{"formula": "As4NiPd3TiZr2", "sg": "Pm", "xc": "DFT (r2SCAN)", "energy above the ground-state hull [meV atom⁻¹]": 26, "E_coh [eV atom⁻¹]": 4.90, "total DOS at the Fermi energy [per eV per atom]": 0.13, "bare linear specific-heat coefficient γb [mJ/(mol K²)]": 3.5, "calculated density [g/cc]": 8.01}
{"formula": "AuCaNSr", "sg": "Cmcm", "xc": "DFT (r2SCAN)", "energy above the ground-state hull [meV atom⁻¹]": 0.0, "E_coh [eV atom⁻¹]": 3.89, "total DOS at the Fermi energy [per eV per atom]": 0.09, "bare linear specific-heat coefficient γb [mJ/(mol K²)]": 0.84, "calculated density [g/cc]": 6.49, "DFT+SOC formation energy [eV atom⁻¹]": -0.855}
{"formula": "COSc4", "sg": "Imma", "xc": "DFT (r2SCAN)", "energy above the ground-state hull [meV atom⁻¹]": 48, "E_coh [eV atom⁻¹]": 5.81, "total DOS at the Fermi energy [per eV per atom]": 0.68, "bare linear specific-heat coefficient γb [mJ/(mol K²)]": 9.66, "calculated density [g/cc]": 3.52}
{"formula": "Y6C2OSe3", "sg": "C2/m", "xc": "DFT (r2SCAN)", "energy above the ground-state hull [meV atom⁻¹]": 54, "E_coh [eV atom⁻¹]": 5.98, "total DOS at the Fermi energy [per eV per atom]": 0.33, "bare linear specific-heat coefficient γb [mJ/(mol K²)]": 9.2, "calculated density [g/cc]": 5.71}
{"formula": "CoNi2Ti", "sg": "P4/mmm", "case": "(001) in-plane biaxial strain of +2%", "xc": "PBEsol+DMFT", "Sommerfeld coefficient [mJ/(mol K²)]": 19.692}
{"formula": "Er3LaS6", "sg": "P21/m", "xc": "DFT (r2SCAN)", "Cv(50 K) [J/(mol K)]": 66, "Cv(100 K) [J/(mol K)]": 146, "Cv(200 K) [J/(mol K)]": 212, "Cv(298 K) [J/(mol K)]": 231, "Cv(600 K) [J/(mol K)]": 245, "Cv(1000 K) [J/(mol K)]": 248}
{"formula": "B2 rhodium aluminide (RhAl)", "sg": "Pm-3m", "case": "(111) in-plane biaxial strain of -1%", "xc": "PBEsol+DMFT", "Sommerfeld coefficient [mJ/(mol K²)]": 1.150}
{"formula": "Al2NiSrZn", "sg": "I4mm", "case": "lattice fixed to that of SrPtZnAl2", "xc": "PBEsol+DMFT", "Sommerfeld coefficient [mJ/(mol K²)]": 7.825}
{"formula": "Ni3Te2", "sg": "P21/m", "xc": "DFT (r2SCAN)", "vibrational entropy S_vib at T = 50 K [J/(mol K)]": 21.0, "vibrational entropy S_vib at T = 100 K [J/(mol K)]": 66.5, "vibrational entropy S_vib at T = 200 K [J/(mol K)]": 137.5, "vibrational entropy S_vib at T = 298 K [J/(mol K)]": 184.0, "vibrational entropy S_vib at T = 600 K [J/(mol K)]": 269.0, "vibrational entropy S_vib at T = 1000 K [J/(mol K)]": 332.0}
{"formula": "L12 ZrIr3", "sg": "Pm-3m", "xc": "DFT (r2SCAN)", "energy above the ground-state hull [meV atom⁻¹]": 0.0, "E_coh [eV atom⁻¹]": 7.57, "total DOS at the Fermi energy [per eV per atom]": 0.63, "bare linear specific-heat coefficient γb [mJ/(mol K²)]": 5.92, "calculated density [g/cc]": 17.92, "DFT+SOC formation energy [eV atom⁻¹]": -0.793}
{"formula": "non-crystalline Sb43Se57", "xc": "r²SCAN+rVV10", "remark": "a learned potential made the glass", "vibrational contribution to the entropy at 300 K [k_B per atom]": 5.47, "phonon zero-point energy [meV atom⁻¹]": 21.2}
{"formula": "WNi3P4", "sg": "P-6m2", "xc": "PET-MAD, harmonic, on a structure that the potential relaxed and DFT didn't", "ω_upper/ω_lower of the lowest phonon gap (MLIP, 1 if none)": 1, "ZPE (MLIP) [meV atom⁻¹]": 44.8, "vibrational entropy at 298 K by a learned potential [J/(mol K)]": 203.2}
{"formula": "Ba5In2Ge", "sg": "I4/mcm", "xc": "DFT (r2SCAN)", "energy above the ground-state hull [meV atom⁻¹]": 68, "E_coh [eV atom⁻¹]": 2.84, "total DOS at the Fermi energy [per eV per atom]": 0.49, "bare linear specific-heat coefficient γb [mJ/(mol K²)]": 9.28, "calculated density [g/cc]": 4.83}
{"formula": "Fe2PbSi", "sg": "P4/mmm", "xc": "PBEsol+DMFT", "Sommerfeld coefficient [mJ/(mol K²)]": 66.84}
{"formula": "Fe4RuV", "sg": "F-43m", "xc": "PBEsol+DMFT", "Sommerfeld coefficient [mJ/(mol K²)]": 117.60}
{"formula": "InPdY4", "sg": "F-43m", "xc": "DFT (r2SCAN)", "energy above the ground-state hull [meV atom⁻¹]": 5, "E_coh [eV atom⁻¹]": 4.40, "total DOS at the Fermi energy [per eV per atom]": 0.94, "bare linear specific-heat coefficient γb [mJ/(mol K²)]": 13.26, "calculated density [g/cc]": 5.84}
{"formula": "MoNTa", "sg": "P4/nmm", "case": "at p = 6 GPa", "xc": "PBEsol+DMFT", "Sommerfeld coefficient [mJ/(mol K²)]": 1.758}
{"formula": "TaRuAs", "sg": "F-43m", "xc": "PET-OMAD-S (machine-learned potential)", "wavenumber of the lowest-lying optical phonon at the Brillouin zone centre (negative if imaginary) [cm^-1]": 172.7, "coefficient of linear expansion at 300 K averaged over the three principal axes [×10⁻⁶ K⁻¹]": 7.262, "Grüneisen parameter at 300 K": 1.681, "constant-pressure heat capacity at 300 K [J/(mol K)]": 71.01, "entropy at 298.15 K [J/(mol K)]": 95.37}
{"formula": "IrNaSe2", "sg": "P63/mmc", "xc": "self-consistent phonons (a learned potential corrected by r²SCAN+rVV10, on DFT's structure as the potential relaxed it when warm)", "SCPH stabilisation temperature with a machine-learned force field corrected to the r2SCAN level [K]": 0.0, "degree of anharmonicity σ at 300 K from SCPH with a machine-learned potential corrected to r2SCAN, neglecting zero-point vibrations": 0.17, "lowest static phonon frequency among unit-cell-doubling modes at 300 K from SCPH using an r²SCAN-corrected interatomic potential [cm^-1]": 15, "static frequency of the lowest Γ-point optical phonon at 300 K from SCPH with an r2SCAN-corrected potential [cm^-1]": 22, "lowest static mode wavenumber in the superlattice at 300 K from SCPH using an r2SCAN-corrected machine-learned force field [cm^-1]": 15, "lattice vibrational entropy at T = 300 K (SCPH, ML force field corrected to r2SCAN) [J/(mol K)]": 133.2}
{"formula": "Ga2Ru", "sg": "Fddd", "xc": "DFT (r2SCAN)", "vibrational entropy S_vib at T = 50 K [J/(mol K)]": 5.7, "vibrational entropy S_vib at T = 100 K [J/(mol K)]": 26.4, "vibrational entropy S_vib at T = 200 K [J/(mol K)]": 64.8, "vibrational entropy S_vib at T = 298 K [J/(mol K)]": 91.8, "vibrational entropy S_vib at T = 600 K [J/(mol K)]": 142.2, "vibrational entropy S_vib at T = 1000 K [J/(mol K)]": 180.0}
{"formula": "AgInO8S2", "sg": "C2/m", "xc": "DFT (r2SCAN)", "vibrational entropy S_vib at T = 50 K [J/(mol K)]": 36, "vibrational entropy S_vib at T = 100 K [J/(mol K)]": 92, "vibrational entropy S_vib at T = 200 K [J/(mol K)]": 184, "vibrational entropy S_vib at T = 298 K [J/(mol K)]": 256, "vibrational entropy S_vib at T = 600 K [J/(mol K)]": 418, "vibrational entropy S_vib at T = 1000 K [J/(mol K)]": 556}
{"formula": "CaFeSi2", "sg": "Cmcm", "case": "at p = 10 GPa", "xc": "PBEsol+DMFT", "Sommerfeld coefficient [mJ/(mol K²)]": 9.460}
{"formula": "As2Hg2KRb", "sg": "P-3m1", "xc": "r²SCAN+rVV10", "energy above the ground-state hull [meV atom⁻¹]": 0.0, "E_coh [eV atom⁻¹]": 2.01, "total DOS at the Fermi energy [per eV per atom]": 0.03, "bare linear specific-heat coefficient γb [mJ/(mol K²)]": 0.48, "calculated density [g/cc]": 6.20, "DFT+SOC formation energy [eV atom⁻¹]": -0.472}
{"formula": "P2Sr2Ta", "sg": "Pmmn", "xc": "PET-MAD, harmonic, on a structure that the potential relaxed and DFT didn't", "ω_upper/ω_lower of the lowest phonon gap (MLIP, 1 if none)": 1, "ZPE (MLIP) [meV atom⁻¹]": 30.8, "vibrational entropy at 298 K by a learned potential [J/(mol K)]": 174.0}
{"formula": "Ga2La", "sg": "P6/mmm", "case": "element: Ga", "xc": "r²SCAN, harmonic, at constant volume", "constant-volume heat capacity at 298 K (r2SCAN, harmonic approximation) [J/(mol K)]": 72.0}
{"formula": "CuHfPt", "sg": "Cmcm", "xc": "DFT (r2SCAN)", "energy above the ground-state hull [meV atom⁻¹]": 0.0, "E_coh [eV atom⁻¹]": 6.14, "total DOS at the Fermi energy [per eV per atom]": 0.36, "bare linear specific-heat coefficient γb [mJ/(mol K²)]": 2.52, "calculated density [g/cc]": 14.73, "DFT+SOC formation energy [eV atom⁻¹]": -0.826}
{"formula": "FeRhRuSn", "sg": "F-43m", "xc": "DFT (r2SCAN)", "energy above the ground-state hull [meV atom⁻¹]": 0.0, "E_coh [eV atom⁻¹]": 5.17, "total DOS at the Fermi energy [per eV per atom]": 0.52, "bare linear specific-heat coefficient γb [mJ/(mol K²)]": 4.88, "calculated density [g/cc]": 10.54, "DFT+SOC formation energy [eV atom⁻¹]": -0.247}
{"formula": "SiTe2 (silicon ditelluride)", "sg": "P-3m1", "xc": "r²SCAN+rVV10, harmonic", "high-to-low edge ratio of the lowest-lying vibrational band gap at the r2SCAN level (1 if no gap opens)": 1.36, "zero-point energy (r2SCAN) [meV atom⁻¹]": 26.9, "vibrational entropy S_vib at 298 K (r2SCAN) [J/(mol K)]": 117.0}
{"formula": "Au3Sb4Tb3", "sg": "I-43d", "xc": "DFT (r2SCAN)", "Cv(50 K) [J/(mol K)]": 131, "Cv(100 K) [J/(mol K)]": 206, "Cv(200 K) [J/(mol K)]": 237, "Cv(298 K) [J/(mol K)]": 244, "Cv(600 K) [J/(mol K)]": 248, "Cv(1000 K) [J/(mol K)]": 249}
{"formula": "TaCo3", "sg": "I4/mmm", "xc": "DFT (r2SCAN)", "energy above the ground-state hull [meV atom⁻¹]": 55, "E_coh [eV atom⁻¹]": 5.58, "total DOS at the Fermi energy [per eV per atom]": 0.45, "bare linear specific-heat coefficient γb [mJ/(mol K²)]": 4.24, "calculated density [g/cc]": 12.25, "DFT+SOC formation energy [eV atom⁻¹]": -0.054, "experiment": "TaCo3 (α, Cu3Au type, Pm-3m): density 12.25 g/cm³ (X-ray density, metastable phase, X-ray diffraction)"}
{"formula": "BaNiO8Se2", "sg": "R-3", "xc": "r²SCAN+U", "Cv(50 K) [J/(mol K)]": 49, "Cv(100 K) [J/(mol K)]": 109, "Cv(200 K) [J/(mol K)]": 181, "Cv(298 K) [J/(mol K)]": 222, "Cv(600 K) [J/(mol K)]": 272, "Cv(1000 K) [J/(mol K)]": 288}
{"formula": "AgMnO7V2", "sg": "C2", "xc": "r²SCAN+U", "vibrational entropy S_vib at T = 50 K [J/(mol K)]": 32, "vibrational entropy S_vib at T = 100 K [J/(mol K)]": 80, "vibrational entropy S_vib at T = 200 K [J/(mol K)]": 173, "vibrational entropy S_vib at T = 298 K [J/(mol K)]": 248, "vibrational entropy S_vib at T = 600 K [J/(mol K)]": 410, "vibrational entropy S_vib at T = 1000 K [J/(mol K)]": 542}